- MnAuSb (F-43m): BEEF-vdW (remark: other calculations of this phase find no net moment) net moment per formula unit 4.67 μB
- Au2Ho6Ir (P-62m): r2SCAN (remark: 4f moments left out) magnetic moment 0.00 μB/formula unit
- Cu3In4N5Sr8 (Immm): PBE total magnetic moment per formula unit 0.00 μB
- Ni4CuAl3 (P4/mmm): r2SCAN total magnetic moment per formula unit 0.00 μB
- FInO (Cmmm): r2SCAN magnetic moment per formula unit 0.00 μB
- Ni2O9V4 (Cc): HSE06 net moment 2.00 μB/formula unit
- Fe2Ni3Pt4 (C2/m): r2SCAN (remark: another spin order may be lower) net moment 10.09 μB/formula unit
- Ag3Ba4Li (Pmm2): r2SCAN+rVV10 magnetic moment 0.00 μB per formula unit
- RhSe2Tl (R-3m): r2SCAN net moment 0.00 μB/formula unit
- Au6CoPd (I4/mmm): r2SCAN (remark: another spin order may be lower) magnetic moment 2.12 μB/formula unit
- O9Pr4Sr3 (P-3m1): r2SCAN (remark: 4f moments left out) total magnetic moment 0.00 μB per formula unit
- BiC2Hf3Zn (P2/m): r2SCAN magnetic moment 0.00 μB per formula unit
- PdNi (P-3m1): PBEsol (remark: another spin order may be lower) net magnetic moment 1.02 μB per formula unit
- AgBSe3Zn (Cc): r2SCAN+rVV10 total spin moment 0.00 μB/formula unit
- LiSi2Y2 (P4/mbm): PBE magnetic moment 0.00 μB per formula unit
- filled skutterudite As12LaRu4 (Im-3): r2SCAN total magnetic moment per formula unit 0.00 μB
- CaF7RbZr (Cmcm): r2SCAN total magnetic moment per formula unit 0.00 μB
- CuHfSe3Tl (Cmcm): r2SCANh total spin moment 0.00 μB per formula unit
- C15 HfZn2 (Fd-3m): revTPSS net moment per formula unit 0.60 μB
- MnFe8Pt2Ni (Pmm2): HSE06 (remark: another spin order may be lower) total spin moment per formula unit 30.60 μB
- HgPb3 (Pm-3m): r2SCAN total spin moment 0.00 μB/formula unit
- Cs3H5Mn (I4/mcm): r2SCAN net magnetic moment 0.00 μB/formula unit
- CrO4Sb (Cmmm): r2SCAN (remark: other calculations of this phase find no net moment) magnetic moment 3.0 μB/formula unit
- Ba6O18PtV5 (P1): PBE+U (remark: another spin order may be lower) total magnetic moment 5.01 μB per formula unit